Simulation summary

cubic Ti5Rh3 in Im-3m
functional: r²SCAN
interband part of Im ε(ω) at a photon energy of 0.5 eV: 93
interband part of Im ε(ω) at a photon energy of 0.75 eV: 65
interband part of Im ε(ω) at a photon energy of 1 eV: 60
interband part of Im ε(ω) at a photon energy of 1.25 eV: 47
interband part of Im ε(ω) at a photon energy of 1.5 eV: 37
interband part of Im ε(ω) at a photon energy of 2 eV: 22

tetragonal LaSnOTe2 in P4/nmm
functional: r2SCAN+rVV10
interband part of Im ε(ω) at a photon energy of 0.5 eV: 1.7
interband part of Im ε(ω) at a photon energy of 0.75 eV: 1.9
interband part of Im ε(ω) at a photon energy of 1 eV: 5.6
interband part of Im ε(ω) at a photon energy of 1.25 eV: 4.7
interband part of Im ε(ω) at a photon energy of 1.5 eV: 3.0
interband part of Im ε(ω) at a photon energy of 2 eV: 5.7

hexagonal SrZn2Al3 in P6/mmm
functional: r²SCAN
interband part of Im ε(ω) at a photon energy of 3 eV: 14
interband part of Im ε(ω) at a photon energy of 5 eV: 3.4

tetragonal CaNi4Zn8 in I4/mmm
functional: r²SCAN
interband part of Im ε(ω) at a photon energy of 0.5 eV: 58
interband part of Im ε(ω) at a photon energy of 0.75 eV: 29
interband part of Im ε(ω) at a photon energy of 1 eV: 21
interband part of Im ε(ω) at a photon energy of 1.25 eV: 17
interband part of Im ε(ω) at a photon energy of 1.5 eV: 15
interband part of Im ε(ω) at a photon energy of 2 eV: 16

orthorhombic LaCoAl4 in Cmcm
functional: r²SCAN
interband part of Im ε(ω) at a photon energy of 3 eV: 17
interband part of Im ε(ω) at a photon energy of 5 eV: 8.7

tetragonal TiH2
functional: r²SCAN
interband part of Im ε(ω) at a photon energy of 3 eV: 11
interband part of Im ε(ω) at a photon energy of 5 eV: 4.0

HfRh6As4 in P-6m2
functional: r²SCAN
interband part of Im ε(ω) at a photon energy of 0.5 eV: 51
interband part of Im ε(ω) at a photon energy of 0.75 eV: 33
interband part of Im ε(ω) at a photon energy of 1 eV: 21
interband part of Im ε(ω) at a photon energy of 1.25 eV: 21
interband part of Im ε(ω) at a photon energy of 1.5 eV: 21
interband part of Im ε(ω) at a photon energy of 2 eV: 21

monoclinic Ta7Mo in C2/m
functional: r²SCAN
interband part of Im ε(ω) at a photon energy of 0.5 eV: 95
interband part of Im ε(ω) at a photon energy of 0.75 eV: 49
interband part of Im ε(ω) at a photon energy of 1 eV: 23
interband part of Im ε(ω) at a photon energy of 1.25 eV: 14
interband part of Im ε(ω) at a photon energy of 1.5 eV: 11
interband part of Im ε(ω) at a photon energy of 2 eV: 12

Ti5TaC5 in C2/m
functional: r²SCAN
interband part of Im ε(ω) at a photon energy of 3 eV: 14
interband part of Im ε(ω) at a photon energy of 5 eV: 10

BaCa2Ga4 in Immm
functional: r²SCAN
interband part of Im ε(ω) at a photon energy of 3 eV: 9.4
interband part of Im ε(ω) at a photon energy of 5 eV: 6.8

Sc6P5Se in C2/m
functional: r²SCAN
interband part of Im ε(ω) at a photon energy of 3 eV: 11
interband part of Im ε(ω) at a photon energy of 5 eV: 9.7

orthorhombic Sr3In3Sn8 in Immm
functional: r²SCAN
interband part of Im ε(ω) at a photon energy of 0.5 eV: 96
interband part of Im ε(ω) at a photon energy of 0.75 eV: 74
interband part of Im ε(ω) at a photon energy of 1 eV: 53
interband part of Im ε(ω) at a photon energy of 1.25 eV: 40
interband part of Im ε(ω) at a photon energy of 1.5 eV: 35
interband part of Im ε(ω) at a photon energy of 2 eV: 24

tetragonal HfTaIr2 in P4/mmm
functional: r²SCAN
interband part of Im ε(ω) at a photon energy of 3 eV: 21
interband part of Im ε(ω) at a photon energy of 5 eV: 14

hexagonal V4GaSiC2 in P-6m2
functional: r²SCAN
interband part of Im ε(ω) at a photon energy of 3 eV: 13
interband part of Im ε(ω) at a photon energy of 5 eV: 14

tetragonal Ti2NbAu in P4/mmm
functional: r²SCAN
interband part of Im ε(ω) at a photon energy of 0.5 eV: 98
interband part of Im ε(ω) at a photon energy of 0.75 eV: 57
interband part of Im ε(ω) at a photon energy of 1 eV: 50
interband part of Im ε(ω) at a photon energy of 1.25 eV: 40
interband part of Im ε(ω) at a photon energy of 1.5 eV: 40
interband part of Im ε(ω) at a photon energy of 2 eV: 23

monoclinic In3BiSe in P2_1/m
functional: r2SCAN+rVV10
interband part of Im ε(ω) at a photon energy of 0.5 eV: 9.9
interband part of Im ε(ω) at a photon energy of 0.75 eV: 12
interband part of Im ε(ω) at a photon energy of 1 eV: 23
interband part of Im ε(ω) at a photon energy of 1.25 eV: 22
interband part of Im ε(ω) at a photon energy of 1.5 eV: 24
interband part of Im ε(ω) at a photon energy of 2 eV: 26

orthorhombic Cr3AlB4 in Pmmm
functional: r²SCAN
interband part of Im ε(ω) at a photon energy of 0.5 eV: 68
interband part of Im ε(ω) at a photon energy of 0.75 eV: 62
interband part of Im ε(ω) at a photon energy of 1 eV: 35
interband part of Im ε(ω) at a photon energy of 1.25 eV: 29
interband part of Im ε(ω) at a photon energy of 1.5 eV: 27
interband part of Im ε(ω) at a photon energy of 2 eV: 19

Au10Zn2Bi in Fmmm
functional: r²SCAN
interband part of Im ε(ω) at a photon energy of 0.5 eV: 96
interband part of Im ε(ω) at a photon energy of 0.75 eV: 79
interband part of Im ε(ω) at a photon energy of 1 eV: 46
interband part of Im ε(ω) at a photon energy of 1.25 eV: 30
interband part of Im ε(ω) at a photon energy of 1.5 eV: 21
interband part of Im ε(ω) at a photon energy of 2 eV: 15

monoclinic Mg4Sc3S8 in C2/m
functional: r²SCAN
interband part of Im ε(ω) at a photon energy of 0.5 eV: 0.06
interband part of Im ε(ω) at a photon energy of 0.75 eV: 0.03
interband part of Im ε(ω) at a photon energy of 1 eV: 0.32
interband part of Im ε(ω) at a photon energy of 1.25 eV: 0.48
interband part of Im ε(ω) at a photon energy of 1.5 eV: 0.47
interband part of Im ε(ω) at a photon energy of 2 eV: 0.27

tetragonal Mg2Co in I4/mcm
functional: r²SCAN
interband part of Im ε(ω) at a photon energy of 0.5 eV: 81
interband part of Im ε(ω) at a photon energy of 0.75 eV: 34
interband part of Im ε(ω) at a photon energy of 1 eV: 20
interband part of Im ε(ω) at a photon energy of 1.25 eV: 16
interband part of Im ε(ω) at a photon energy of 1.5 eV: 14
interband part of Im ε(ω) at a photon energy of 2 eV: 19

orthorhombic V3Mn2Al3 in Immm
functional: r²SCAN
interband part of Im ε(ω) at a photon energy of 3 eV: 18
interband part of Im ε(ω) at a photon energy of 5 eV: 9.3

cubic Ni8RuS8 in Fm-3m
functional: r²SCAN
interband part of Im ε(ω) at a photon energy of 0.5 eV: 60
interband part of Im ε(ω) at a photon energy of 0.75 eV: 26
interband part of Im ε(ω) at a photon energy of 1 eV: 12
interband part of Im ε(ω) at a photon energy of 1.25 eV: 13
interband part of Im ε(ω) at a photon energy of 1.5 eV: 16
interband part of Im ε(ω) at a photon energy of 2 eV: 24

rhombohedral Sc2Ir3Si in R-3m
functional: r²SCAN
interband part of Im ε(ω) at a photon energy of 0.5 eV: 51
interband part of Im ε(ω) at a photon energy of 0.75 eV: 51
interband part of Im ε(ω) at a photon energy of 1 eV: 39
interband part of Im ε(ω) at a photon energy of 1.25 eV: 34
interband part of Im ε(ω) at a photon energy of 1.5 eV: 29
interband part of Im ε(ω) at a photon energy of 2 eV: 23

Mg3PdZn2 in Cmmm
functional: r²SCAN
interband part of Im ε(ω) at a photon energy of 3 eV: 5.5
interband part of Im ε(ω) at a photon energy of 5 eV: 3.1

tetragonal CaGaSi in I4_1md
functional: r²SCAN
interband part of Im ε(ω) at a photon energy of 3 eV: 14
interband part of Im ε(ω) at a photon energy of 5 eV: 7.6

hexagonal Hf3Zr3ZnSb2 in P-62m
functional: r²SCAN
interband part of Im ε(ω) at a photon energy of 3 eV: 13
interband part of Im ε(ω) at a photon energy of 5 eV: 8.6

orthorhombic CaMgNi2In4 in Amm2
functional: r²SCAN
interband part of Im ε(ω) at a photon energy of 0.5 eV: 53
interband part of Im ε(ω) at a photon energy of 0.75 eV: 43
interband part of Im ε(ω) at a photon energy of 1 eV: 33
interband part of Im ε(ω) at a photon energy of 1.25 eV: 25
interband part of Im ε(ω) at a photon energy of 1.5 eV: 20
interband part of Im ε(ω) at a photon energy of 2 eV: 20

tetragonal Sc2CoZnC in P4/mmm
functional: r²SCAN
interband part of Im ε(ω) at a photon energy of 0.5 eV: 48
interband part of Im ε(ω) at a photon energy of 0.75 eV: 32
interband part of Im ε(ω) at a photon energy of 1 eV: 22
interband part of Im ε(ω) at a photon energy of 1.25 eV: 19
interband part of Im ε(ω) at a photon energy of 1.5 eV: 17
interband part of Im ε(ω) at a photon energy of 2 eV: 12

tetragonal Ba2Pd4AgSn3 in P-4m2
functional: r²SCAN
interband part of Im ε(ω) at a photon energy of 3 eV: 7.3
interband part of Im ε(ω) at a photon energy of 5 eV: 5.5

Ca2Rh5GaP2 in P4/mbm
functional: r²SCAN
interband part of Im ε(ω) at a photon energy of 0.5 eV: 37
interband part of Im ε(ω) at a photon energy of 0.75 eV: 32
interband part of Im ε(ω) at a photon energy of 1 eV: 31
interband part of Im ε(ω) at a photon energy of 1.25 eV: 24
interband part of Im ε(ω) at a photon energy of 1.5 eV: 21
interband part of Im ε(ω) at a photon energy of 2 eV: 17

hexagonal Ni3Al2 in P6_3/mmc
functional: r²SCAN
interband part of Im ε(ω) at a photon energy of 3 eV: 8.1
interband part of Im ε(ω) at a photon energy of 5 eV: 8.6

rhombohedral Au2SbTe in R3m
functional: r²SCAN
interband part of Im ε(ω) at a photon energy of 3 eV: 9.5
interband part of Im ε(ω) at a photon energy of 5 eV: 3.7